Simulation summary

With r²SCAN, we obtain for CePu<sub>4</sub>O<sub>10</sub> (cerium plutonium oxide) in #139 an E<sub>f</sub> of -3.60 eV/atom.